First-principles data

Ga7AlSb4As4 in P-42m by hybrid DFT (HSE06) → calculated VBM–CBM gap 0.9 eV
Zr2Ag2Ga3Sn in Fmmm by hybrid DFT (HSE06) → calculated VBM–CBM gap 0.0 eV
MnInZrSe3 in Cmcm by hybrid DFT (HSE06) → calculated VBM–CBM gap 0.0 eV
KBiIF3 in C2/m by hybrid DFT (HSE06) → calculated VBM–CBM gap 3.9 eV